Computed values

Mn3BiSb2 (P63/mmc) / DFT (r2SCAN) / net magnetization: 1.91 Bohr magnetons per atom
rhombohedral Hf₂CS₂ (R3̄m, rhombohedral) / DFT (r2SCAN) / net magnetization: 0.00 Bohr magnetons per atom
rhombohedral Sc₂NbSb₃ (R3̄m, rhombohedral) / DFT-PBE / net magnetization: 0.00 Bohr magnetons per atom
orthorhombic CrTe₂I (Cmcm, orthorhombic) / r2SCAN+rVV10 / net magnetization: 0.00 Bohr magnetons per atom
tetragonal Sc₂Rh₂In (P4/mbm, tetragonal) / DFT (r2SCAN) / net magnetization: 0.00 Bohr magnetons per atom
hexagonal Nb₃V₂Ge₃ (P6₃/mcm, hexagonal) / DFT (r2SCAN) (remark: the magnetic order is undecided) / net magnetization: 0.05 Bohr magnetons per atom
orthorhombic KMnOF₃ (Pmmm, orthorhombic) / r2SCAN+U / net magnetization: 0.00 Bohr magnetons per atom
CaSiN2 (Pna21) / DFT (r2SCAN) / net magnetization: 0.00 Bohr magnetons per atom